hexagonal Mo (molybdenum) in P6_3/mmc, No. 194 | DFT (PBE) | unit cell volume (2 atoms): 32.13 Å³ | volume per atom: 16.07 Å³
orthorhombic Au2SnTeS2 in Imm2, No. 44 | r2SCAN+rVV10 | cell volume V: 315.1 Å³ | number of atoms in the cell: 12 | volume per atom: 26.26 Å³
hexagonal GeO2 (germanium dioxide) in P6_3/mmc, No. 194 | DFT (PBEsol) | cell volume V: 250.1 Å³ | number of atoms in the cell: 12 | volume per atom: 20.84 Å³
monoclinic K2MgHfS4 in P2/m, No. 10 | r2SCAN meta-GGA | unit cell volume: 183.0 Å³ | number of atoms in the cell: 8 | volume per atom: 22.87 Å³
palmierite-type Ba3Nb2O8 | r2SCAN meta-GGA | volume of the conventional unit cell (hexagonal axes, 39 atoms): 679.0 Å³
orthorhombic Cu6Se3S in Cmm2, No. 35 | r2SCAN meta-GGA | volume of the conventional unit cell: 671.2 Å³ | number of formula units Z: 4
monoclinic MgSc2TaS6 in Pm, No. 6 | r2SCAN+rVV10 | volume of the unit cell: 797.6 Å³ | number of formula units Z: 4
hexagonal Mn3IrN in P6_3/mmc, No. 194 | r2SCAN meta-GGA | unit-cell volume: 120.5 Å³ | number of atoms in the cell: 10
tetragonal PbGaAlSe4 in P4/nbm, No. 125 | PET-MAD-S 1.6 (machine-learned potential) | unit cell volume (Z = 2): 372.8 Å³ | volume per atom: 26.63 Å³
orthorhombic SnPtS2Te2 in Imm2, No. 44 | r2SCAN meta-GGA | cell volume V: 640.7 Å³ | number of atoms in the cell: 24 | volume per atom: 26.70 Å³
monoclinic MoW2GeSi5 in Cm, No. 8 | PET-OMAD-S (machine-learned potential) | unit cell volume: 244.7 Å³ | number of atoms in the cell: 18
orthorhombic Rh3Sn in Pmmn, No. 59 | r2SCAN meta-GGA | volume of the unit cell (8 atoms): 121.0 Å³
kesterite CuAgZnSnS4 | r2SCAN+D3(BJ)-ATM | cell volume V (16 atoms): 336.7 Å³
hexagonal YRhP in P-62m, No. 189 | DFT (PBE) | conventional cell volume (9 atoms): 155.2 Å³
rhombohedral Ba2MgB2O6 in R-3m, No. 166 | WC | volume of the conventional unit cell (hexagonal axes, 33 atoms): 406.2 Å³
orthorhombic GaAl2As3 in C222_1, No. 20 | DFT (PBEsol) | conventional cell volume: 548.5 Å³ | number of formula units Z: 4 | volume per atom: 22.85 Å³
trigonal Ra3Ir2H12 in P-3m1, No. 164 | r2SCAN meta-GGA | conventional cell volume (Z = 1): 249.4 Å³
rhombohedral LiSbS3 in R3c, No. 161 | DFT (PBEsol) | cell volume V (hexagonal axes, Z = 6): 593.0 Å³ | volume per atom: 19.77 Å³
rhombohedral TlLaTe2 in R3m, No. 160 | WC | unit cell volume (hexagonal axes, 12 atoms): 444.2 Å³
trigonal Pb2CdI6 in P-31m, No. 162 | DFT-LDA | unit cell volume: 328.6 Å³ | number of atoms in the cell: 9
monoclinic Rb3Y18Sn4Se17 in Cm, No. 8 | r2SCAN meta-GGA | cell volume: 2284 Å³ | number of formula units Z: 2
orthorhombic ScOF (scandium oxyfluoride) in Imma, No. 74 | HSE06 hybrid DFT | unit-cell volume (12 atoms): 168.5 Å³
hexagonal Ag3Sb in P6_3/mmc, No. 194 | r2SCAN meta-GGA | volume of the unit cell: 168.4 Å³ | number of atoms in the cell: 8
Pt2Re2Se7Te in Pm | PBE+D3(BJ) | unit cell volume (12 atoms): 245.6 Å³ | volume per atom: 20.46 Å³
orthorhombic Mg2LaZnHg in Cmcm, No. 63 | DFT (PBEsol) | unit cell volume: 470.3 Å³ | number of atoms in the cell: 20 | volume per atom: 23.52 Å³
tetragonal ordered Zr0.5Hf0.5O2 in I-4m2, No. 119 | CHGNet 0.3.0 (machine-learned potential) | volume of the unit cell: 174.1 Å³ | number of atoms in the cell: 12
α-manganese sulfate | PET-OMat-S+D3(BJ) (machine-learned potential) | volume of the conventional unit cell (Z = 4): 292.1 Å³ | volume per atom: 12.17 Å³
orthorhombic Cd5S3SeTe in Imm2, No. 44 | Stillinger-Weber (force field) | cell volume (20 atoms): 541.0 Å³ | volume per atom: 27.05 Å³
monoclinic InLiO in C2/m, No. 12 | r2SCAN meta-GGA | cell volume V (24 atoms): 392.5 Å³
trigonal CsHgAlF6 in P312, No. 149 | r2SCAN meta-GGA | unit cell volume: 171.9 Å³ | number of atoms in the cell: 9
rhombohedral MgIr4O8 in R3m, No. 160 | DFT (PBEsol) | unit-cell volume (hexagonal axes, 39 atoms): 474.3 Å³
tetragonal Ca2SnPBr3 in P4/mmm, No. 123 | r2SCAN meta-GGA | volume of the conventional unit cell (7 atoms): 207.1 Å³